Simulation summary

1. AsSe (P-3m1, #164): PBEsol+D3 cell volume V (12 atoms) 264.2 Å³, volume per atom 22.01 Å³
2. SnS4 (P1, #1): r2SCAN+rVV10 volume of the conventional unit cell 508.2 Å³, number of atoms in the cell 20